Calculated properties

tetragonal TiAg2 (No. 129) by r²SCAN -> net moment 0.00 μB/formula unit
tetragonal PbTeCl4 (No. 87) by r²SCAN+rVV10 -> magnetic moment 0.00 μB/formula unit
hexagonal Fe6Ge2P (No. 189) by GGA-PBEsol -> net magnetic moment 11.4 μB per formula unit
orthorhombic Ba16ZnSc7Mo8O48 (No. 69) by r²SCAN+U (remark: the magnetic order is undecided) -> magnetic moment per formula unit 3.00 μB